crystal, method, interfacial energy σ [J/m^2]
Ti5Ge3 on InGaP2(001), DFT-r2SCAN, -0.14
film of ScNi2 on Ge (110), DFT-r2SCAN, 0.04
TaSi2 on GaN(0001), DFT-r2SCAN, 1.51